First-principles data

We ran r²SCAN on CoNi in C2/m and found that its reflectance (450 nm) is 66 %, its reflectance (550 nm) is 61 %, its reflectance (633 nm) is 64 % and its reflectance (650 nm) is 65 %.
When HfPdAu$_{6}$ in C2 is calculated with PBEsol, the volume is 17.0 Å³ per atom.
We ran HSE06 on Yb$_{2}$Mn$_{2}$O$_{7}$ pyrochlore and found that its sizes of the largest moments within atomic spheres (Mn) is 2.70 μB and its sizes of the largest moments within atomic spheres (Yb) is 0.98 μB.
When a neutral tellurium-site vacancy (V$_\text{Te}$) in tetradymite Bi$_{2}$Te$_{2}$S (Te-rich) is calculated with r2SCAN+rVV10, the unrelaxed formation energy is 2.08 eV and the change of net moment is 0.0 μB.
When a substitutional platinum impurity at the nickel site (Pt$_\text{Ni}$) (next to 6 Cu and 6 Ni) in NiCu$_{3}$Al$_{2}$ in P3m1 (25% Pt) is calculated with HSE06, the density of states within about 0.4 eV of the Fermi level is 0.267 states/eV per atom, the spin polarisation near the Fermi level is -4.31 % and the net spin moment of the cell is 1.093 μB.
When N on O's site next to a vacancy of O in hexagonal La2O3 in P-3m1 is calculated with HSE06 (remark: a level of N_O–v_O may be missing), the transition level above valence band (0/-1) is 4.32 eV, the transition level below conduction band (0/-1) is 0.99 eV, the transition level above valence band (-1/-2) is 5.14 eV, the transition level below conduction band (-1/-2) is 0.17 eV, the transition level above valence band (-2/-3) is 5.20 eV and the transition level below conduction band (-2/-3) is 0.11 eV.
We ran r2SCAN+rVV10 with HSE06 band edges on a substitutional samarium impurity at the cadmium site (Sm$_\text{Cd}$) in chalcopyrite CdSnP$_{2}$ (in the growth that favours it most) (remark: further charges may be stable) and found that its formation energy with Fermi level at valence band top (charge +1) is 1.01 eV and its formation energy with Fermi level at valence band top (charge 0) is 2.20 eV.
We ran r2SCAN+rVV10 on the (221) surface of CsCl-type CaO and found that its surface ionization energy is 4.07 eV.